## ordered Mg0.5Zn1.5Ag3 (P21/m, No. 11)
r2SCAN results
avg. Bader charge (Mg): 1.56 e
avg. Bader charge (Ag): -0.41 e
avg. Bader charge (Zn): 0.30 e

## PbHg3TeSe3 (Cm, No. 8), keeping the CdHg3TeSe3 lattice
r²SCANh results
calculated lowest direct bandgap: 1.636 eV

## ZnAl5 (Cm, No. 8)
r2SCAN results
absorptive part of the interband relative permittivity at 0.5 eV: 150
absorptive part of the interband relative permittivity at 0.75 eV: 88
absorptive part of the interband relative permittivity at 1 eV: 96
absorptive part of the interband relative permittivity at 1.25 eV: 62
absorptive part of the interband relative permittivity at 1.5 eV: 37
absorptive part of the interband relative permittivity at 2 eV: 14

## PbYIO6 (P-31c, No. 163)
r²SCAN+rVV10 results
formation energy: -1.61 eV per atom